First-principles data

When Sc5P3 (P63/mcm) is calculated with r2SCAN, the Sc 3d orbital occupancy per atom is 2.0, the Sc 3d-band center vs. EF (occupied states) is -2.08 eV, the P 3p orbital occupancy per atom is 4.0 and the P 3p-band center vs. EF (occupied states) is -3.84 eV.
When LaCoNi2Ga4 (R-3m) is calculated with r2SCAN, the net magnetization is 0.00 μB/atom.